Computed values

* Sr3Al2Ge2 [No. 71], hole carriers: HSE06 with spin–orbit coupling thermoelectric power at 900 K and a carrier density of 1e+18 cm⁻³ -6 μV/K, thermoelectric power at 900 K and a carrier density of 1e+19 cm⁻³ -6 μV/K, thermoelectric power at 900 K and a carrier density of 1e+21 cm⁻³ -10 μV/K
* MnSnSe4 [No. 12], ultrathin sheet, 1 ML: r2SCAN+rVV10 energy of cleavage 0.30 J/m2
* a-Al2O3–Cd3Nb interface: r²SCAN (remark: a learned potential made the glass) Φm of the separated electrode 3.849 eV, unrelaxed work of separation 0.630 J/m2
* Sc2ZnIn2 [No. 38]: r²SCAN wavelength at the reflectance minimum 400 nm, reflectance at the local minimum of the reflection spectrum 44 %
* Fr2CoO3 [Cmcm]: r2SCAN+U maximum spin moment within an atomic sphere 2.84 Bohr magnetons
* Sc6RuSb2 [No. 189]: r²SCAN Sc 3d partial density of states at the Fermi level per eV per Sc atom 0.93, Ru 4d partial density of states at the Fermi level per eV per Ru atom 0.54, Sb 5s partial density of states at the Fermi level per eV per Sb atom 0.007, Sb 5p partial density of states at the Fermi level per eV per Sb atom 0.083
* Ta2Rh3 [No. 43], (010) facet, 6.6 Å thick film: LDA (remark: doubtful: it includes the strain energy of another functional's geometry) surface energy γ 3.35 J/m2
* HfTe2(0001) on InBi(001): r2SCAN+rVV10 ideal work of separation 0.280 J/m2, shortest interatomic distance across the interface 3.59 angstrom, Φ(HfTe2) − Φ(InBi) 0.455 eV
* KSr2Ta3O10 [P4/mmm]: r2SCAN shifted to the HSE06 gap n(E ⊥ c) at 589 nm 1.95, RI at 589 nm (along c) 2.01
* BaTa4C6 [No. 123], [110] axis strained uniaxially by -1%: LDA DOS within ~0.4 eV of EF 0.533 states/eV per atom
* C8H8BrN3O2S [No. 2]: r2SCAN+rVV10 average QTAIM charge of C 0.36 e, average QTAIM charge of H 0.36 e, average QTAIM charge of O -1.23 e, average QTAIM charge of N -1.02 e, average QTAIM charge of S -0.16 e, average QTAIM charge of Br -0.07 e
* zircon-type ytterbium vanadate, at T = 300 K: r²SCAN lattice contribution to the thermal conductivity 5.1 W/(m·K), phonon thermal conductivity of the isotopically pure crystal 5.2 W/(m·K), lattice thermal conductivity κL for 100 nm grains 4.0 W/(m·K), thermal diffusivity of the lattice 2.1 mm²/s, ρc_v 2.41 MJ/(m³ K), heat-capacity-weighted anharmonic linewidth-to-frequency ratio in percent 3.2
* Rb4PbCu3F12 [No. 229]: r2SCAN+U mean atomic volume 15.5 Å³/atom
* Cu2ZnSnTe3Se [No. 8]: HSE06 with spin–orbit coupling Seebeck coefficient α at 300 K without doping -115 μV/K, Seebeck coefficient α at 600 K without doping -86 μV/K, Seebeck coefficient α at 900 K without doping -70 μV/K
* Ba4Mn3O10 [No. 64], oxygen vacancy migration, ion charge: -2, path: the easiest that leads in all three directions: r2SCAN+U on a learned potential's paths Em (3D) 2.60 eV
* LiIn2S3Br [No. 46]: r2SCAN+rVV10 mass per unit volume 4.27 g cm⁻³, decomposition energy ΔEd (compound minus competing phases) 15 meV atom⁻¹, crystal binding energy relative to isolated atoms 3.54 eV/atom
* beta-ytterbium orthoborate, Si(B), 1 out of 8: HSE (remark: 4f levels left out; 4f moments left out) theoretical widest band gap in the vicinity of the Fermi level 2.899 eV, theoretical E_LUMO − E_HOMO 2.709 eV, net spin magnetic moment per cell 1 Bohr magnetons, max. atomic spin moment ms 0.266 Bohr magnetons
* RbTl2NbSe4 [No. 121], at 1 gigapascals: r²SCAN lowest Γ-point phonon frequency excluding acoustic modes (imaginary reported as negative) 25.32 cm^-1
* Au4Sn2GeBi [No. 139]: r²SCAN ε2^inter(0.5 eV) 120, ε2^inter(0.75 eV) 52, ε2^inter(1 eV) 33, ε2^inter(1.25 eV) 25, ε2^inter(1.5 eV) 23, ε2^inter(2 eV) 21
* SrIr2As2 [No. 139]: r²SCAN stiffness matrix element C11 206 GPa, stiffness matrix element C12 93.7 GPa, stiffness matrix element C13 60.5 GPa, stiffness matrix element C33 108 GPa, stiffness matrix element C44 8.5 GPa, stiffness matrix element C66 95.0 GPa
* WO3 [P63/mcm]: r2SCAN with spin–orbit coupling a-axis electrical conductivity per relaxation time σ/τ of the undoped material at 900 K 0.00075 ×10¹⁸ per Ω m s, undoped conductivity σ along lattice vector c divided by scattering time τ at 900 K 0.0029 ×10¹⁸ per Ω m s
* SbGa3Se4Te2 [No. 8]: HSE length of lattice vector a 13.53 angstrom, unit-cell edge length b 3.986 angstrom, cell length c 13.20 angstrom, mass per unit volume 4.921 g cm⁻³, average nearest-neighbour interatomic distance 2.461 angstrom, conventional unit cell angle β 121.2 degrees
* AgRhF5 [No. 15]: HSE high-frequency dielectric constant ε∞ 5.00, refractive index 2.24, birefringence 0.991, reflectance R (hν < Eg) 0.146, high-frequency polarizability α∞ 13.8 Å³ per formula unit
* lithium fluoride [No. 225]: r2SCAN+rVV10 bulk modulus 80 GPa; vs experimental value: bulk modulus = 69.8 GPa (rocksalt, low-temperature limit)
* tripotassium hydrogen diselenate [No. 15], n-type carriers: r2SCAN with spin–orbit coupling thermoelectric power at 900 K and a carrier density of 1e+18 cm⁻³ -573 μV/K, thermoelectric power at 900 K and a carrier density of 1e+19 cm⁻³ -376 μV/K, thermoelectric power at 900 K and a carrier density of 1e+20 cm⁻³ -189 μV/K, thermoelectric power at 900 K and a carrier density of 1e+21 cm⁻³ -48 μV/K
* Lu(OH)3 [R-3]: r²SCAN ΔE_hull 0.0 meV atom⁻¹, crystal binding energy relative to isolated atoms 4.91 eV/atom, mass per unit volume 5.48 g cm⁻³
* Na2AgPbCl6 [No. 146]: LDA DOS within ~0.4 eV of EF 0.306 states/eV per atom
* TaRhSn [F-43m]: r²SCAN conduction-band Fröhlich electron–phonon coupling constant 0.201, electron polaron stabilization energy 6.2 meV, effective mass of the electron polaron 0.29 m_e, Fröhlich coupling constant α for holes 0.377, stabilisation energy of the hole polaron 12 meV, m_pol (holes) 1.2 m_e
* C30H30N2O16Tm2 [No. 2]: r2SCAN+rVV10 electron density-of-states effective mass 13 m_e, effective DOS Nc (T = 300 K) 1.1e+21 cm^-3, energy separation between the two lowest conduction bands 0.13 eV, valence-band hole effective mass 11 m_e, density of states effective mass of holes 8.2 m_e, effective density of states in the valence band at 300 K 5.9e+20 cm^-3
* NiPd3Cu4 [No. 71]: r²SCAN EFG tensor eigenvalue Vzz for Ni 1.89 ×10²¹ V/m², electric field gradient asymmetry η at the nickel nucleus 0.39, Ni quadrupolar coupling constant CQ (absolute value) 7.41 MHz, frequency of the uppermost Ni NQR line 3.80 MHz
* CsCuPaTe3 [No. 63]: r2SCAN+rVV10 effective mass of electrons 7.40 m_e
* amorphous Si39C26H35 (ρ = 1.929 g/cm³): r2SCAN+rVV10 (remark: a learned potential made the glass) modulus of elasticity in tension 80.671 GPa, mean bond length ⟨d⟩ 1.937 angstrom, ΔEf 0.077 eV/atom, calculated pressure -1.183 GPa